DFT results

Task: estimate the r²SCAN+U result for Ti₂O₃ (dititanium trioxide) (space group C2/c).
Answer: bulk modulus 193 GPa
In experiments on Ti2O3 (R-3c), the bulk modulus is 207.6 GPa (adiabatic).

Task: estimate the r²SCAN+U result for BiCo₃F₁₂Rb₂ (space group C2/m).
Answer: field gradient Vzz (Rb) 0.66 ×10²¹ V/m², field gradient's asymmetry (Rb) 0.53, quadrupole coupling size (Rb) 2.12 MHz, highest NQR line (Rb) 1.11 MHz, field gradient Vzz (Bi) 30.6 ×10²¹ V/m² and field gradient's asymmetry (Bi) 0.22

Q: What does r²SCAN shifted to the HSE06 gap give for AuBiO₂ (space group P6₃/mmc)?
A: The calculated onset above band gap is 1.35 eV, the onset of direct absorption at 10 per μm is 3.27 eV, the direct absorption at 589 nm is 0.00 per μm and the efficiency of an ideal solar cell 0.5 μm thick by direct absorption is 3.6 %.

Task: estimate the rVV10 result for B2 RhAl (space group Pm-3m).
Answer: density of states within about 0.2 eV of the Fermi level 0.324 states/eV per atom and mean Fermi velocity 4.624 10⁵ m/s

Task: estimate the r2SCAN result for BOs₈Si₃Zr₄ (space group Pm-3m).
Answer: bulk modulus 258 GPa

Q: What does r2SCAN give for O₂SiV (space group R-3m)?
A: The volume is 9.6 Å³ per atom.

Task: estimate the r2SCAN result for Ag2ZnF5 (space group Cmcm).
Answer: states at the Fermi level 0.23 per eV per atom

Q: What does r2SCAN give for La2IrPdAs2O2 (space group P-4m2)?
A: The reflectance (450 nm) is 34 %, the reflectance (550 nm) is 32 %, the reflectance (633 nm) is 22 % and the reflectance (650 nm) is 19 %.

Q: What does r2SCAN give for AlO₄Ru (space group P2₁/c) (remark: not an altermagnet)?
A: The spin polarisation of a current along its best direction is 0.00 %, the largest altermagnetic splitting is 0.00 eV and the mean altermagnetic splitting is 0.000 eV.

Q: What does PBEsol give for the (100) surface plane of AlGa₂Ru₃ (space group Cmmm) (8.4 Å thick layer)?
A: The density of states within about 0.2 eV of the Fermi level is 1.010 states/eV per atom.

Task: estimate the r²SCAN+U result for Y6NpO12 (space group R-3).
Answer: sizes of spin moments (with spin-orbit coupling, Np) 0.97 μB and net spin moment (with spin-orbit coupling) 0.94 μB per formula unit

Q: What does r2SCAN give for Ge₄PdRh₃ (space group Pm)?
A: The bulk modulus is 166 GPa.

Q: What does r²SCAN+U give for Ba₃NiTa₂O₉ (barium nickel tantalate) (space group P-3m1)?
A: The energy of formation is -3.14 eV per atom.

Q: What does HSE06 give for ZrCu5P (space group P4/mmm)?
A: The calculated band gap is 0.00 eV.

Q: What does r²SCAN+rVV10 give for CsKCuSb (space group Cmcm)?
A: The energy above hull is 34 meV/atom, the cohesive energy is 2.58 eV/atom, the density is 4.28 g/cm³ and the formation energy with spin-orbit coupling is -0.418 eV/atom.

Task: estimate the r2SCAN result for GeO₈Y₄ (space group Pnma).
Answer: hydrostatic bulk modulus 127 GPa